* MgPd6SnB (P4/nmm): a learned potential, quasi-harmonic to first order, at constant pressure, on a structure that the potential relaxed and DFT didn't constant-pressure heat capacity at 300 K from a machine-learning potential 209.7 J/(mol K)
* Th3Pt3Sb4 (I-43d): PET-MAD, harmonic, at constant volume, on a structure that the potential relaxed and DFT didn't harmonic heat capacity at 298 K by a learned potential 243 J/(mol K)
* Zr2CN (P4/mmm): PBEsol, quasi-harmonic to first order, at constant pressure Cp at 300 K (PBEsol) 78.4 J/(mol K)
* AlIn3N4 (Cm): PBEsol isotropically averaged linear thermal expansion coefficient (TEC) at 300 K 3.595 10⁻⁶/K, overall Grueneisen parameter (T = 300 K) 0.725, constant-pressure heat capacity at 300 K 150.24 J/(mol K), entropy at 298.15 K 159.60 J/(mol K)
* ScPd2Ga (Fm-3m): PBEsol lowest ω_opt(Γ) (< 0 if imaginary) 98.18 cm⁻¹, isotropically averaged linear thermal expansion coefficient (TEC) at 300 K 14.84 10⁻⁶/K, overall Grueneisen parameter (T = 300 K) 2.532, constant-pressure heat capacity at 300 K 100.16 J/(mol K), entropy at 298.15 K 155.56 J/(mol K)
* Hf2TaC2N (P-3m1): PBEsol lowest ω_opt(Γ) (< 0 if imaginary) 108.5 cm⁻¹, isotropically averaged linear thermal expansion coefficient (TEC) at 300 K 5.291 10⁻⁶/K, linear thermal expansion coefficient perpendicular to the c axis at 300 K 4.802 10⁻⁶/K, linear thermal expansion coefficient parallel to the c axis at 300 K 6.268 10⁻⁶/K, overall Grueneisen parameter (T = 300 K) 1.697, constant-pressure heat capacity at 300 K 114.72 J/(mol K)
* L12 Pt3Sc (Pm-3m): PBEsol lowest ω_opt(Γ) (< 0 if imaginary) 125.9 cm⁻¹, isotropically averaged linear thermal expansion coefficient (TEC) at 300 K 8.753 10⁻⁶/K, overall Grueneisen parameter (T = 300 K) 2.301, constant-pressure heat capacity at 300 K 98.44 J/(mol K), entropy at 298.15 K 142.44 J/(mol K)
* cobalt blue (CoAl2O4): PBEsol, harmonic ratio of upper to lower edge frequency of the lowest phonon band gap (PBEsol, 1 if no gap) 1, ZPE (PBEsol) 81.0 meV atom⁻¹, S_vib (298 K, PBEsol) 94.5 J/(mol K), constant-volume heat capacity at 298 K (PBEsol, harmonic approximation) 120.4 J/(mol K); vs expt.: standard entropy 101.7 J/(mol K) (298 K), heat capacity 132.23 J/(mol K) (298 K)